First-principles data

| formula | space group | theory | calculated density [g/cm³] | energy relative to competing phases [meV atom⁻¹] | energy of cohesion [eV/atom] |
|---|---|---|---|---|---|
| Ba2CrTaO6 | R3m, rhombohedral | DFT (r2SCAN) | 7.24 | 32 | 6.35 |